Crystal; Space group; System; Theory; Remark; Result
In₀.₅Ga₀.₅As₀.₄₃₇₅P₀.₅₆₂₅/In₀.₁₂₅Al₀.₁₈₇₅Ga₀.₆₈₇₅As heterojunction on GaAs(001); -; -; HSE06 + spin-orbit coupling; -; "CBO (In₀.₁₂₅Al₀.₁₈₇₅Ga₀.₆₈₇₅As − In₀.₅Ga₀.₅As₀.₄₃₇₅P₀.₅₆₂₅) 0.086 eV; VBO (In₀.₅Ga₀.₅As₀.₄₃₇₅P₀.₅₆₂₅ − In₀.₁₂₅Al₀.₁₈₇₅Ga₀.₆₈₇₅As) -0.097 eV; calculated bandgap of In₀.₅Ga₀.₅As₀.₄₃₇₅P₀.₅₆₂₅ 1.394 eV; calculated bandgap of In₀.₁₂₅Al₀.₁₈₇₅Ga₀.₆₈₇₅As 1.384 eV"
Ca6AgAl; I4/mmm; -; r2SCAN meta-GGA; -; "ε_2 at 3 eV excluding the intraband (Drude) term 3.9; ε_2 at 5 eV excluding the intraband (Drude) term 3.0"
Ba2CmWO6; C2/m; -; r2SCAN+U; -; "electron eff. mass (4° off the (100) normal) 0.57 m₀; conduction-band effective mass at 4° from the c axis 1.6 m₀; electron effective mass along the b axis 1.7 m₀"
LaAgSbO; P4/nmm; -; r2SCAN meta-GGA; -; D(E_F) 0.26 per eV per atom
R-3m CuInO2(01-12) on I4/mcm TlInSe2(110); -; -; r2SCAN+rVV10 with HSE06 band edges; -; VBO (CuInO₂ − TlInSe₂) -0.36 eV
antifluorite dimagnesium carbide; -; Cu dopant on a Mg site, at the allowed chemical potentials that minimize its formation energy; r2SCAN with HSE06 band edges; further charges may be stable; defect formation enthalpy with the Fermi energy at midgap 1.84 eV
LaO2; C2/m; -; HSE06+BSE; doubtful; "binding energy of the first direct exciton 1.958 eV; energy of the first bright exciton 3.390 eV; refractive index at 589 nm including excitonic effects 2.036"
Tm3B5O12; Pmna; Mg on Tm's site, site 8i at 0.14 -0.0 0.31; r2SCAN with HSE06 band edges; further charges may be stable; emission bandwidth at 300 K for electron capture by a center of charge 0 0.86 eV
Ba₅(AsO₄)₃S; P2₁/m; -; r2SCAN meta-GGA; -; bulk modulus K 60 GPa
YAlTe3; Ama2; -; r2SCAN+rVV10 and r2SCAN; -; mean LO phonon frequency ω_LO 25 meV
K₃NpO₄(OH)₂·2H₂O; P2₁/c; -; r2SCAN meta-GGA; -; ΔE(VB1–VB2) 0.00 eV
TiN(001)/CaWO₄(001) interface; -; -; r2SCAN+rVV10; this method failed a lab check: a work of adhesion's change between two substrates; "reversible work per unit area to separate the interface into two free surfaces 0.73 J/m^2; work of adhesion (capped at twice the metal surface energy) 0.73 J/m^2; equilibrium wetting angle θ_eq 126 degrees"
Sr₂CuGa₃; Fmmm; -; r2SCAN meta-GGA; -; average vacancy-set energy 1.48 eV
Ba2Au3Sb; Fmmm; 121Sb Mössbauer spectrum; r2SCAN meta-GGA; -; "Sb isomer shift δ (vs. InSb) 0.37 mm/s; e²qQ for Sb 9.63 mm/s; electric field gradient (EFG) V_zz at antimony nuclei -22.0 ×10²¹ V/m²; EFG asymmetry parameter η at the Sb site 0.03"
SrSnTeO₆; P312; at a temperature of 600 K; r2SCAN meta-GGA; -; "phonon frequency below which 50% of the heat is carried 70 cm-1; phonon frequency below which 90% of the heat is carried 176 cm-1"
Sc₃Sn₂Si₃; P-62m; -; r2SCAN meta-GGA; -; formation enthalpy -0.43 eV per atom
C20H20CuF6N4P; I-4; -; r2SCAN+rVV10; -; "distance to the convex hull 195 meV/atom; atomisation energy per atom 4.90 eV per atom; density ρ 1.72 g/cm3"
Sc₄Ir₃Pd; P4/mmm; -; r2SCAN meta-GGA; -; D(E_F) 0.42 per eV per atom
Ti₂RuO₇; P2₁/c; -; r2SCAN+rVV10; -; calculated bandgap energy 0.00 eV
Sr4SbAsO; I4mm; interstitial H, in the growth that favours it most; r2SCAN+rVV10 with HSE06 band edges; -; defect formation enthalpy with the Fermi energy at midgap 1.15 eV
TmIn₃; Pm-3m; -; r2SCAN meta-GGA; metallic, and in good metals electrons carry most of the heat; "bulk modulus divided by modulus of rigidity 2.44; longitudinal elastic wave velocity (v_l) 3.30 km s⁻¹; transverse wave speed c_T 1.70 km s⁻¹; Debye sound velocity v_D 1.90 km s⁻¹; Debye temperature T_D 196 K; κ_min 0.45 W/(m·K)"
Zr5Sb3S; P63/mcm; -; r2SCAN meta-GGA; -; "number of 3p electrons per sulfur atom in filled states 4.5; occupied S 3p band center relative to the Fermi level -5.77 eV"
amorphous ZrO2; -; interstitial C, mean over sites; HSE06 hybrid DFT; "this method missed its lab check; a learned potential made the glass"; "vertical defect level above E_v, charge state -1 to -2 4.70 eV; vertical (Franck–Condon) -1 → -2 transition level below the CBM 0.51 eV; vertical defect level above E_v, charge state -2 to -1 2.40 eV; vertical (Franck–Condon) -2 → -1 transition level below the CBM 2.81 eV; vertical defect level above E_v, charge state -3 to -2 2.09 eV; vertical (Franck–Condon) -3 → -2 transition level below the CBM 3.12 eV"
VPt; Cmmm; -; WC; -; "density of electronic states g(E) within roughly 0.2 eV on either side of the Fermi level 0.980 states/eV per atom; mean magnitude of the group velocity on the Fermi surface 2.747 10⁵ m/s"